We ran DFT (r2SCAN) on Fe3Ni (space group P6_3/mmc, #194) and found that its net magnetic moment μ is 2.35 μB per atom.

We ran DFT (r2SCAN) on Ba2Zn2F9 (space group Pnma) and found that its net magnetic moment μ is 0.08 μB per atom.